Simulation summary

Task: estimate the r2SCAN meta-GGA result for monoclinic BaCa$_{3}$O$_{12}$ [C2].
Answer: formation energy -1.56 eV per atom

Q: What does OFR2 give for tetragonal ScZr$_{3}$P$_{2}$ [I4mm] (remark: doubtful: it includes the strain energy of another functional's geometry)?
A: The formation energy is -1.08 eV per atom.

Task: estimate the r2SCAN+rVV10 result for tetragonal BaSc$_{2}$Sb$_{2}$ [I4/mmm].
Answer: formation energy -1.05 eV per atom

Q: What does MS-B86bl give for tetragonal SrPdRhGe$_{2}$ [I-4m2]?
A: The formation energy is -0.74 eV per atom.

Task: estimate the r2SCAN meta-GGA result for orthorhombic LiWO$_{2}$(AsO$_{4}$) [Pna2$_{1}$].
Answer: formation energy -1.94 eV per atom

Q: What does optB86b-vdW give for cubic LaCu$_{5}$ [F-43m]?
A: The formation energy is -0.12 eV per atom.
Experiment gives LaCu5 (P6/mmm) a formation enthalpy of -0.131 eV/atom (298 K).

Task: estimate the r2SCAN meta-GGA result for tetragonal CaZrP [P4/nmm].
Answer: formation energy -1.07 eV per atom

Task: estimate the LAK result for Fe3Al2Si4 [Cmcm].
Answer: formation energy 0.00 eV per atom